{"formula": "Co5ZnAl2B2", "sg": "P4/mbm", "xc": "r²SCAN", "formation energy [eV per atom]": -0.29}
{"formula": "BeZn3Te4", "sg": "P-43m", "xc": "r²SCAN", "formation energy [eV per atom]": -0.53}
{"formula": "SrCa2ScSe4", "sg": "P2/m", "xc": "r2SCAN+rVV10", "formation energy [eV per atom]": -2.15}
{"formula": "Ag6PtF12", "sg": "R-3, rhombohedral", "xc": "r²SCAN", "formation energy [eV per atom]": -1.36}
{"formula": "In2Se5S", "sg": "P1, triclinic", "xc": "r2SCAN+D3(BJ)", "formation energy [eV per atom]": -0.38}
{"formula": "carlinite (thallous sulfide)", "xc": "optB88-vdW", "formation energy [eV per atom]": -0.39, "measured": "Tl2S (R-3): formation enthalpy -97.1 kJ/mol (298 K)"}
{"formula": "BiScO3", "sg": "Pcca", "xc": "r²SCAN", "formation energy [eV per atom]": -2.51}
{"formula": "chalcopyrite BeGeP2", "xc": "HSE06+D3", "formation energy [eV per atom]": -0.34}
{"formula": "silver thioarsenate", "sg": "Pmn21, orthorhombic", "xc": "r2SCANh", "formation energy [eV per atom]": -0.18}
{"formula": "C8H2Cl2N2O2", "sg": "Pnma, orthorhombic", "xc": "r2SCAN+rVV10", "formation energy [eV per atom]": -0.13}
{"formula": "Ni2GeO6", "sg": "C2/m, monoclinic", "xc": "r²SCAN", "remark": "doubtful: it includes the strain energy of another functional's geometry", "formation energy [eV per atom]": -1.15}
{"formula": "In2Ga3P2Sb3", "sg": "R3m, rhombohedral", "xc": "PBEsol", "formation energy [eV per atom]": -0.11}
{"formula": "Ba10Y5Cu15O33", "sg": "P-1, triclinic", "xc": "r²SCAN", "formation energy [eV per atom]": -2.08}
{"formula": "molybdenum monoxide", "sg": "P42/mmc, tetragonal", "xc": "r2SCAN+U", "formation energy [eV per atom]": -1.36}
{"formula": "KSrRhF6", "sg": "P312", "xc": "PET-MAD-S 1.6 (machine-learned potential)", "formation energy [eV per atom]": -2.89}
{"formula": "BaCu2O4", "sg": "Cmmm", "xc": "r²SCAN", "formation energy [eV per atom]": -1.45}
{"formula": "Ru4Ni2AlIn5", "sg": "I4/mmm, tetragonal", "xc": "r²SCAN", "formation energy [eV per atom]": -0.13}
{"formula": "SiBCP", "sg": "R3m, rhombohedral", "xc": "r2SCAN+rVV10", "formation energy [eV per atom]": -0.29}
{"formula": "Eu2As2O7", "sg": "P1", "xc": "r²SCAN", "formation energy [eV per atom]": -2.33}
{"formula": "CaMn6GaGe5", "sg": "P-6m2, hexagonal", "xc": "r²SCAN", "formation energy [eV per atom]": -0.24}
{"formula": "La2Cu2Al5Ga", "sg": "Amm2, orthorhombic", "xc": "PBEsol", "formation energy [eV per atom]": -0.51}
{"formula": "magnesium silicide", "sg": "P4/nmm, tetragonal", "xc": "HSE06", "formation energy [eV per atom]": -0.07, "measured": "Mg2Si (cubic, Fm-3m): formation enthalpy -63.59 kJ/mol"}
{"formula": "HfAu3", "sg": "I4/mmm, tetragonal", "xc": "r²SCAN", "formation energy [eV per atom]": -0.45}
{"formula": "Ba2InIrO6", "sg": "Fm-3m", "xc": "r²SCAN", "formation energy [eV per atom]": -2.06}